First-principles data

Na2PuO2Cl4 (space group C2/m) by r²SCAN → effective mass of electrons along the crystallographic b axis 3.4 m0
NaH3PNO3 (space group P6_3), silver substitutional on sodium, 1/6 substitution by SevenNet-l3i5 (machine-learned potential) → substitution energy 3.4 eV
InGa2Te4 (space group I-42m) by r²SCAN+rVV10 → average interband dielectric loss factor ε″ over the 800–2500 nm band 4.0
SrSiH (space group R-3m) by r²SCAN → formation energy from the elements -0.5 eV atom⁻¹
Ag4CdGe2S7 (space group Cc) by r²SCAN → electron Fröhlich coupling constant 0.525, stabilisation energy of the electron polaron 13 meV, conduction-band polaron mass 0.19 m0, hole polaron coupling constant (Froehlich alpha) 1.54, binding energy of the hole polaron 40 meV, polaronic hole mass 1.8 m0
(010)-oriented In2Al3P3As2 surface (space group Cm), 8.1 Å thick film by HSE06 → calculated direct band gap 2.149 eV
BaAsF (space group Cmcm), conduction-band electrons by HSE06+SOC → S at carrier concentration 1e+18 cm⁻³ and T = 300 K -1 uV/K, S at carrier concentration 1e+19 cm⁻³ and T = 300 K -2 uV/K, S at carrier concentration 1e+20 cm⁻³ and T = 300 K -6 uV/K, S at carrier concentration 1e+21 cm⁻³ and T = 300 K -1 uV/K
NaGaUO5 (space group C2/c) by r²SCAN → shortest Ga–O bond length 1.84 Å, shortest U–O bond length 2.05 Å, shortest Na–O bond length 2.36 Å
RhAsSe (space group P2_13) by r²SCAN shifted to the HSE06 gap → n_∞ 4.10, electronic dielectric constant 16.8, RI at 589 nm 5.39, threshold energy for direct absorption of 1 per micrometer 1.95 eV, calculated absorption onset relative to the band gap 0.45 eV, threshold energy for direct absorption of 10 per micrometer 2.03 eV
PdSO4 (space group C2/c) by r²SCAN → average phonon frequency of the Pd atoms 184 cm⁻¹, average phonon frequency of the S atoms 663 cm⁻¹, average phonon frequency of the O atoms 528 cm⁻¹
TaVCSe2 (space group P3m1) by r²SCAN+rVV10 → Fermi-level DOS including spin-orbit effects 0.19 per eV per atom
lanthanum indate (100)/copper indium diselenide (110) stack by r²SCAN+rVV10 → interface separation energy 1.04 J/m2, closest atomic contact across the interface 2.05 Å, interfacial dipole energy -0.968 eV
Sc4PdPt3 (space group P4/mmm) by r²SCAN → average QTAIM charge of Sc 1.66 e, average QTAIM charge of Pd -1.31 e, average QTAIM charge of Pt -1.78 e
Cd2SnSiAs4 (space group I-4), silicon-on-tin antisite defect, growth conditions giving the lowest defect formation energy by r²SCAN+rVV10 with HSE06 band edges → energy of defect formation with the Fermi level at the gap centre 0.13 eV
Sc6Ge2Te3S (space group C2/m) by r²SCAN → Im ε_inter at ħω = 0.5 eV 4.4, Im ε_inter at ħω = 0.75 eV 4.8, Im ε_inter at ħω = 1 eV 5.8, Im ε_inter at ħω = 1.25 eV 11, Im ε_inter at ħω = 1.5 eV 14, Im ε_inter at ħω = 2 eV 13
Sr2Mg6Sn3 (space group P-62m) by r²SCAN (remark: metallic, and in good metals electrons carry most of the heat) → Pugh's ratio B/G 1.50, compressional wave velocity 4.45 km/s, transverse sound velocity 2.64 km/s, mean sound velocity v_m 2.92 km/s, Debye characteristic temperature 286 K, glass limit of κ_lat 0.58 W/m-K
C3H10N9NaO5 (space group Pc) by r²SCAN+rVV10 → Pugh's ratio B/G 2.38, compressional wave velocity 4.83 km/s, transverse sound velocity 2.50 km/s, mean sound velocity v_m 2.80 km/s, Debye characteristic temperature 399 K, glass limit of κ_lat 1.3 W/m-K
LiSnS (space group C2/m), wavelength: 980, thickness: 1500, diameter: 20, bias: 2, gap: HSE06, bands: hse06 by AMSET (on HSE06's bands) → electron drift mobility in the photodiode 276.2 cm2/V·s, photodiode hole mobility μ_h 284.3 cm2/V·s
MnP-type PdSi (space group Pnma) by TM → calculated VBM–CBM gap 0.0 eV [observed: band gap = 0 eV (B31, a metal, no gap)]
TiBr3 (space group P-1) by HSE06 → calculated monolayer energy gap 2.47 eV
YVO4 (space group Cmcm), magnesium substitutional on yttrium by r²SCAN with HSE06 band edges → trap level E_t − E_v (1+/0) 0.98 eV, trap depth E_c − E_t (1+/0) 3.90 eV, trap level E_t − E_v (0/1-) 1.09 eV, trap depth E_c − E_t (0/1-) 3.79 eV
FeB-type LaSi (space group Pnma), NSP calculation by r²SCAN → crystal density 5.36 g/cc, cohesion energy 5.09 eV atom⁻¹, D(E_F) 0.814 per eV per atom [observed: LaSi (Pnma): density = 5.43 g/cm³ (X-ray)]
VFeSi (space group Pnma) by r²SCAN → total magnetic moment per atom 0.0 μB/atom
Ti3SiC2 MAX phase by r²SCAN → per-axis rms displacement of Ti atoms from equilibrium at 0 K 0.036 Å, per-axis rms displacement of Si atoms from equilibrium at 0 K 0.057 Å, per-axis rms displacement of C atoms from equilibrium at 0 K 0.050 Å
FeCoNiIr (space group Pmmm) by r²SCAN (remark: metallic, and in good metals electrons carry most of the heat) → Pugh's ratio B/G 2.38, compressional wave velocity 5.21 km/s, transverse sound velocity 2.70 km/s, mean sound velocity v_m 3.03 km/s, Debye characteristic temperature 393 K, glass limit of κ_lat 1.1 W/m-K
Bi4Ge3O12 (space group I-43d) by r²SCAN → specific heat capacity at 300 K 0.298 kJ/(kg K)
ZrTaIr6 (space group P4/mmm) by r²SCAN → Re(ε) at 633 nm 13, imaginary dielectric function ε_2(633 nm) 19
RbAuBr4 (space group P2_1/c), barium substitutional on rubidium by r²SCAN+rVV10 with HSE06 band edges (remark: further charges may be stable) → no. of unpaired e⁻ (charge +1) 0.00, no. of unpaired e⁻ (charge 0) 1
Li3PdNp2S6 (space group C2/m) by r²SCAN → m_e* (DOS) 11 m0, conduction band effective density of states N_c at 300 K 9e+20 cm⁻³, ΔE to next CB (same spin) 0.03 eV, hole effective mass 6.4 m0, m*_DOS,h 6.8 m0, effective density of states in the valence band at 300 K 4.5e+20 cm⁻³
h-BN, pair made of a nitrogen-on-boron antisite defect and a vacancy on the boron sublattice by HSE06 (remark: N_B–v_B(+3) can rearrange into a lower defect; a lower state of N_B–v_B(+3) may be missing; N_B–v_B(+3) may not be converged; shallow levels aren't counted) → highest stable charge state 3 e
palladosilicide (Pd2Si) by AM05 → v_L 5.43 km/s, transverse sound speed c_T 2.47 km/s, Debye characteristic temperature 337 K [observed: Debye temperature = 337 K (calorimetric, low-temperature specific heat)]
Ag2TeI4 (space group I4/m), (100) biaxial strain, ε = -0.8% by PBEsol → lowest zone-center optical phonon frequency (negative if imaginary) 34.74 cm⁻¹